Calculated properties

Ba7Al(BO3)6(10-11) (R-3), terminated by O over O (out of BaO2) and B by r2SCAN -> vacuum work function 6.19 eV